compound  space group  functional  result
L21 GaNi2Sc  -  DFT-r2SCAN  mean Bader basin volume (Sc) 9.7 Å³; mean Bader basin volume (Ni) 14.7 Å³; mean Bader basin volume (Ga) 14.6 Å³
BaFePr2S5  I4/mcm  DFT-r2SCAN  mean Bader basin volume (Ba) 26.2 Å³; mean Bader basin volume (Pr) 19.2 Å³; mean Bader basin volume (Fe) 12.3 Å³; mean Bader basin volume (S) 27.3 Å³
AsBa2Pd8  Amm2  DFT-r2SCAN  mean Bader basin volume (Ba) 23.7 Å³; mean Bader basin volume (Pd) 19.2 Å³; mean Bader basin volume (As) 17.9 Å³
K2SnTe4Zr  P2/m  r2SCAN+rVV10  mean Bader basin volume (K) 22.5 Å³; mean Bader basin volume (Zr) 15.9 Å³; mean Bader basin volume (Sn) 24.5 Å³; mean Bader basin volume (Te) 46.4 Å³
Cu2SnTe4  I-42m  r2SCAN+rVV10  mean Bader basin volume (Cu) 16.2 Å³; mean Bader basin volume (Sn) 25.5 Å³; mean Bader basin volume (Te) 35.5 Å³
Er2Ru3Si5  Ibam  DFT-r2SCAN  mean Bader basin volume (Er) 14.7 Å³; mean Bader basin volume (Ru) 19.3 Å³; mean Bader basin volume (Si) 14.5 Å³
Ga7Pt4Y3  C2/m  DFT-r2SCAN  mean Bader basin volume (Y) 15.0 Å³; mean Bader basin volume (Pt) 24.9 Å³; mean Bader basin volume (Ga) 15.7 Å³
MnPd2Pt8  C2/m  DFT-r2SCAN  mean Bader basin volume (Mn) 9.3 Å³; mean Bader basin volume (Pd) 13.9 Å³; mean Bader basin volume (Pt) 16.1 Å³
MnNiTe6  R-3  DFT-r2SCAN  mean Bader basin volume (Ni) 12.7 Å³; mean Bader basin volume (Mn) 13.2 Å³; mean Bader basin volume (Te) 29.9 Å³
Ba3CuSr  P2_1/m  DFT-r2SCAN  mean Bader basin volume (Ba) 51.4 Å³; mean Bader basin volume (Sr) 65.4 Å³; mean Bader basin volume (Cu) 32.0 Å³
C13H8Br3NO  P-1  r2SCAN+rVV10  mean Bader basin volume (C) 9.8 Å³; mean Bader basin volume (H) 5.9 Å³; mean Bader basin volume (O) 16.7 Å³; mean Bader basin volume (N) 14.0 Å³; mean Bader basin volume (Br) 36.4 Å³
Ti5VC6  C2/m  DFT-r2SCAN  mean Bader basin volume (Ti) 7.7 Å³; mean Bader basin volume (V) 7.8 Å³; mean Bader basin volume (C) 12.1 Å³